{"formula": "YAu2Ge2", "sg": "I4/mmm", "xc": "DFT (r2SCAN)", "volume of the conventional unit cell [Å³]": 197.7, "number of formula units Z": 2, "volume per atom [Å³]": 19.77}
{"formula": "BiAlO2S", "sg": "P4mm, No. 99", "xc": "LAK", "unit cell volume (Z = 1) [Å³]": 78.94}
{"formula": "CsPrGaPS2", "sg": "Cmcm, No. 63", "xc": "r²SCAN+rVV10", "unit-cell volume [Å³]": 712.6, "number of atoms in the cell": 24}
{"formula": "UMo3C4", "sg": "Pm-3n", "xc": "DFT-PBE", "unit cell volume (Z = 2) [Å³]": 201.0}
{"formula": "SnGe2SiO8", "sg": "Pm", "xc": "MACE-MPA-0 (machine-learned potential)", "volume of the conventional unit cell [Å³]": 119.7, "number of formula units Z": 1}
{"formula": "CdHf3N4", "sg": "Pm-3m, No. 221", "xc": "DFT (r2SCAN)", "cell volume V [Å³]": 95.61, "number of atoms in the cell": 8}
{"formula": "NaY(SeO3)2", "sg": "Pna21, No. 33", "xc": "DFT (r2SCAN)", "volume of the conventional unit cell (40 atoms) [Å³]": 588.0, "volume per atom [Å³]": 14.70}
{"formula": "CuAuGeSe3", "sg": "P21/c, No. 14", "xc": "r²SCAN+rVV10", "cell volume V [Å³]": 1097, "number of atoms in the cell": 48}